With DFT (r2SCAN), we obtain for TiCrMnAl [F-43m] a local magnetic moment on Ti of -0.47 μB and a local magnetic moment on Al of -0.04 μB. With r2SCAN+rVV10, we obtain for Ba2ZnSb2(011)/indium monoselenide (0001) [P-6m2], coincidence cell 2 a work of separation of 0.319 J m-2, a shortest distance across the interface of 3.28 Å and an interface dipole potential of -0.751 eV. Calculations on electrons in monoclinic K2Cu2GeS4 [P2/c] with HSE06+SOC yield a largest ratio of power factor to scattering time at 300 K of 4.3 ×10¹⁰ W/(m K² s), a largest ratio of power factor to scattering time at 600 K of 7.7 ×10¹⁰ W/(m K² s) and a largest ratio of power factor to scattering time at 900 K of 12 ×10¹⁰ W/(m K² s). Calculations on CdHg2ZnS4 [Cm] (-0.5% uniaxial strain along [100]) with hybrid DFT (HSE06) (remark: without LO-TO splitting) yield an ω_max(Γ) of 312 1/cm. With HISS, we obtain for tetragonal Sc2CoIn [P4/mmm] (-1% (100) biaxial strain) a lowest ω_opt(Γ) (< 0 if imaginary) of 127.9 1/cm. Calculations on orthorhombic LaSBr [Pnma] (partner: Al(001)) with r2SCAN+rVV10 yield a r2SCAN+rVV10 work of adhesion Wad with Al(001) of 0.29 J m-2, a wetting ratio with the aluminum (001) surface calculated using r2SCAN with the rVV10 van der Waals correction of 0.12 and a γ_int with Al(001) (r²SCAN+rVV10) of 1.52 J m-2. Calculations on rhombohedral TaRu4NiAl2 [R-3m] with DFT (r2SCAN) yield a DOS near EF (about ±0.2 eV) of 0.495 states/eV per atom. With hybrid DFT (HSE06), we obtain for rhombohedral SiGe7 [R3] a DOS near EF (about ±0.2 eV) of 0.060 states/eV per atom. Calculations on holes in trigonal Ba2Zn2O2TeSe [P3m1] with r2SCAN+SOC yield a thermopower at 300 K for a doping level of 1e+18 cm⁻³ of 425 μV K⁻¹, a thermopower at 300 K for a doping level of 1e+19 cm⁻³ of 227 μV K⁻¹ and a thermopower at 300 K for a doping level of 1e+20 cm⁻³ of 54 μV K⁻¹. With DFT (r2SCAN), we obtain for orthorhombic BaCa5Ag2 [Immm] an electron occupation of the 5p subshell per barium atom of 6.0, a normalized first moment of the occupied Ba 5p projected density of states about EF of -14.71 eV, an electron occupation of the 4d subshell per silver atom of 9.9 and a normalized first moment of the occupied Ag 4d projected density of states about EF of -5.00 eV. Calculations on glassy ZnO-In2O3-WO3 (18.6 mol% WO3 and 9.3 mol% In2O3, balance ZnO) with r2SCAN+rVV10 (remark: a learned potential made the glass) yield a mass per unit volume of 6.253 g/cm³, a Young modulus of 87.304 GPa, an average cation coordination number of 4.669, an avg. bond length of 1.995 Å and an energy of formation of -1.797 eV per atom. Calculations on Sn_Sb in monoclinic Sb2S3 [C2/m] (4i site at (0.25, 0, 0.68)) with DD-RSH-CAM (remark: further charges may be stable) yield a (-/+) defect level above the top of the valence band of 0.55 eV and a (-/+) defect level below the bottom of the conduction band of 1.29 eV. Calculations on Y2MgCo2 [Immm] with DFT (r2SCAN) yield a magnetic transition temperature (MFA) of 626 K. With r2SCAN+rVV10, we obtain for Sr2SnSbAs [P21/m] (at 600 K) a force from third-order IFCs as % of that from second-order IFCs at classical thermal displacements of 29, a % of heat-carrying phonon scattering from 4ph processes of 12 and a wave-like tunneling share of κL in percent of 15. Calculations on rhombohedral Li3VO4·6H2O [R3] with hybrid DFT (HSE06) yield a high-frequency relative permittivity of 2.39, an optical refractive index of 1.54, a refractive index anisotropy (Δn) of 0.003, an optical reflectivity at photon energies below Eg of 0.046 and an αe of 17.3 Å³ per formula unit. Calculations on trigonal SrZrPt2Ga2 [P-3m1] with DFT (r2SCAN) yield an average interband ε₂ between 800 and 2500 nm of 20.